Task: estimate the GGA-PBEsol result for the Sc-Zr-Co compound ScZr2Co (Pnma, No. 62).
Answer: unit cell volume (Z = 4) 311.2 Å³

Task: estimate the r²SCAN result for Sr2CuO2F2 (Cmce).
Answer: unit cell volume 396.8 Å³ and number of formula units Z 4

Task: estimate the MACE-MPA-0 (machine-learned potential) result for the Mo-Rh compound MoRh (P4/mmm, No. 123).
Answer: cell volume V (2 atoms) 29.66 Å³

Q: What does SCAN+rVV10 give for SiF3 (Fm-3m, No. 225)?
A: The unit-cell volume (Z = 8) is 460.8 Å³ and the volume per atom is 14.40 Å³.